cubic perovskite rubidium lead trichloride (space group #221), holes by HSE06 + spin-orbit coupling -> thermopower S with 1e+18 carriers/cm³ at 900 K 416 μV/K, thermopower S with 1e+19 carriers/cm³ at 900 K 227 μV/K, thermopower S with 1e+20 carriers/cm³ at 900 K 88 μV/K
LiH$_{2}$PO$_{2}$ (lithium phosphinate) (space group #12), conduction electrons by r²SCAN + spin-orbit coupling -> thermopower S with 1e+18 carriers/cm³ at 900 K -731 μV/K, thermopower S with 1e+19 carriers/cm³ at 900 K -533 μV/K, thermopower S with 1e+20 carriers/cm³ at 900 K -336 μV/K, thermopower S with 1e+21 carriers/cm³ at 900 K -154 μV/K
NaSnP (space group #186), holes by HSE06 + spin-orbit coupling -> thermopower S with 1e+18 carriers/cm³ at 900 K 549 μV/K, thermopower S with 1e+19 carriers/cm³ at 900 K 465 μV/K, thermopower S with 1e+20 carriers/cm³ at 900 K 268 μV/K, thermopower S with 1e+21 carriers/cm³ at 900 K 86 μV/K
Cd(H2PO3)2·H2O (space group P-1), electrons by HSE06 + spin-orbit coupling -> thermopower S with 1e+18 carriers/cm³ at 900 K -706 μV/K, thermopower S with 1e+19 carriers/cm³ at 900 K -508 μV/K, thermopower S with 1e+20 carriers/cm³ at 900 K -309 μV/K, thermopower S with 1e+21 carriers/cm³ at 900 K -112 μV/K
Rb2C6O4Br2·2H2O (space group P21/c), electrons by HSE06 + spin-orbit coupling (remark: The electrons are so heavy that they may hop rather than move in bands, which the calculation assumes) -> thermopower S with 1e+18 carriers/cm³ at 900 K -769 μV/K, thermopower S with 1e+19 carriers/cm³ at 900 K -571 μV/K, thermopower S with 1e+20 carriers/cm³ at 900 K -371 μV/K, thermopower S with 1e+21 carriers/cm³ at 900 K -162 μV/K
CaSb$_{2}$F$_{12}$ (space group #2), conduction electrons by r²SCAN + spin-orbit coupling -> thermopower S with 1e+18 carriers/cm³ at 900 K -619 μV/K, thermopower S with 1e+19 carriers/cm³ at 900 K -422 μV/K, thermopower S with 1e+20 carriers/cm³ at 900 K -229 μV/K, thermopower S with 1e+21 carriers/cm³ at 900 K -69 μV/K
Cd$_{3}$BeS$_{4}$ (space group #121), holes by HSE06 + spin-orbit coupling -> thermopower S with 1e+18 carriers/cm³ at 900 K 758 μV/K, thermopower S with 1e+19 carriers/cm³ at 900 K 560 μV/K, thermopower S with 1e+20 carriers/cm³ at 900 K 364 μV/K, thermopower S with 1e+21 carriers/cm³ at 900 K 183 μV/K
Ba2ZnSb2 (space group Ibam), holes by HSE06 + spin-orbit coupling -> thermopower S with 1e+18 carriers/cm³ at 900 K 140 μV/K, thermopower S with 1e+19 carriers/cm³ at 900 K 362 μV/K, thermopower S with 1e+20 carriers/cm³ at 900 K 236 μV/K, thermopower S with 1e+21 carriers/cm³ at 900 K 93 μV/K
Zn2PdO4 (space group Imma), electrons by HSE06 + spin-orbit coupling -> thermopower S with 1e+18 carriers/cm³ at 900 K -679 μV/K, thermopower S with 1e+19 carriers/cm³ at 900 K -482 μV/K, thermopower S with 1e+20 carriers/cm³ at 900 K -299 μV/K, thermopower S with 1e+21 carriers/cm³ at 900 K -147 μV/K
CuPO$_{3}$ (space group #148), conduction electrons by r²SCAN + spin-orbit coupling -> thermopower S with 1e+18 carriers/cm³ at 900 K -626 μV/K, thermopower S with 1e+19 carriers/cm³ at 900 K -428 μV/K, thermopower S with 1e+20 carriers/cm³ at 900 K -234 μV/K, thermopower S with 1e+21 carriers/cm³ at 900 K -65 μV/K
ζ-V2O5 (space group C2/m), holes by HSE06 + spin-orbit coupling (remark: The holes are so heavy that they may hop rather than move in bands, which the calculation assumes) -> thermopower S with 1e+18 carriers/cm³ at 900 K 777 μV/K, thermopower S with 1e+19 carriers/cm³ at 900 K 579 μV/K, thermopower S with 1e+20 carriers/cm³ at 900 K 380 μV/K, thermopower S with 1e+21 carriers/cm³ at 900 K 179 μV/K
Rh$_{2}$(SO$_{4}$)$_{3}$ (dirhodium trisulfate) (space group #148), conduction electrons by HSE06 + spin-orbit coupling (remark: The electrons are so heavy that they may hop rather than move in bands, which the calculation assumes) -> thermopower S with 1e+18 carriers/cm³ at 900 K -816 μV/K, thermopower S with 1e+19 carriers/cm³ at 900 K -618 μV/K, thermopower S with 1e+20 carriers/cm³ at 900 K -419 μV/K, thermopower S with 1e+21 carriers/cm³ at 900 K -219 μV/K